DFT results

Mo3Ge2Si4 (space group Fmm2); DFT (r2SCAN); unit cell volume 501.5 Å³; number of formula units Z 4
AlTaO4 (space group Cmc21); SevenNet-l3i5 (machine-learned potential); volume of the conventional unit cell 280.8 Å³; number of atoms in the cell 24
Co$_3$CuInBi (space group P3m1); N12; volume of the conventional unit cell (Z = 1) 84.13 Å³
Cs2KBiBr6 (space group P-3m1); r²SCAN+rVV10; volume of the unit cell 411.7 Å³; number of formula units Z 1
Ti$_5$Zn$_4$Al (space group P4/mmm); PET-OMat-S (machine-learned potential); unit cell volume (10 atoms) 156.8 Å³
Mn2Pt2PdNi (space group P4mm); DFT-LDA (remark: doubtful: it relaxed to a cell whose proportions differ from the given one's by over 8%); unit-cell volume (Z = 1) 75.47 Å³; volume per atom 12.58 Å³
Bi$_3$S$_4$Cl (space group P2$_1$/m); DFT (r2SCAN); unit cell volume (Z = 2) 433.0 Å³; volume per atom 27.06 Å³
Al$_3$NAs$_2$ (space group P$\bar{3}$m1); OFR2; unit-cell volume (Z = 1) 87.54 Å³
Heusler MgNi$_2$In (space group Fm$\bar{3}$m); vdW-DF; cell volume V (Z = 4) 243.0 Å³; volume per atom 15.19 Å³
LiBeAs (space group P63mc); PET-OMAD-S (machine-learned potential); conventional cell volume 79.10 Å³; number of formula units Z 2; volume per atom 13.18 Å³
TiSi$_2$O$_6$ (space group Pbcn); hybrid DFT (HSE06); unit cell volume 412.9 Å³; number of formula units Z 4
CsCl-type RhAl; DFT (r2SCAN); unit-cell volume 26.42 Å³; number of formula units Z 1